HSE06 predicts that NiMgBr4 [R-3m, #166] (remark: without spin-orbit coupling) has a HSE06 minimum same-k energy spacing from the lowest conduction band to the next near the conduction band minimum (up to 5 eV) of 0.12 eV and an in-plane averaged me* (HSE06) of 1.56 m₀.

HSE06 gives MgSrC4 [P4_2/nnm, #134] a HSE06 minimum same-k energy spacing from the lowest conduction band to the next near the conduction band minimum (up to 5 eV) of 0.12 eV.